TiZrBr₂, 2D sheet, two layers, parallel, Br over Br / LDA / average DOS within approximately ±0.2 eV of the Fermi level 0.604 states/eV per atom / interlayer binding energy of the bilayer 0.109 J m⁻²
VNbC (P3m1) / PBEsol / ΔEf -0.49 eV per atom
Sr2CoO4 (I4/mmm) / r²SCAN / D_calc 5.58 g/cm^3 / energy above the convex hull of competing phases 9 meV/atom / cohesive energy 5.11 eV per atom / total DOS at the Fermi energy 0.16 per eV per atom
MoSiC₂ (P-4m2) / PBE / ΔEf 0.40 eV per atom